Calculated properties

- AtCd2Sb in I-42d: r2SCAN + SOC valence-band spin splitting 1 meV, VB spin-splitting coefficient α 0.23 eV Å, spin splitting ΔCB 1 meV, spin-splitting parameter α of the conduction band 0.22 eV Å
- FeO8PaSi2 in I-4m2: r2SCAN+U formation energy relative to the convex hull 110 meV/atom, D_calc 5.74 g/cm^3, E_form (SOC) -2.968 eV/atom
- Ca2Ru5Ga9 in I4/mmm: r2SCAN (remark: metallic, and in good metals electrons carry most of the heat) K/μ 1.79, vl 5.46 km/s, transverse elastic wave velocity vt 3.09 km/s, vm 3.43 km/s, TD 408 K, minimal lattice thermal conductivity (k_min) 1.0 W m-1 K-1
- Ce3Li2NaS6 in C2/m: PET-OMat-S (machine-learned potential) incompressibility 35 GPa